SrPdTl [P6̄2m] by MS0 (remark: doubtful) => density of states within about 0.2 eV of the Fermi level 0.405 states/eV per atom